DFT results

At the DFT-r2SCAN level, Mg6Ga5Sn in Cmmm shows a ΔH_f of -0.1 eV atom⁻¹.

At the DFT (LDA) level, Cd2Nb2O7 in C2/m (remark: doubtful: it includes the strain energy of another functional's geometry) shows a ΔH_f of -2.3 eV atom⁻¹.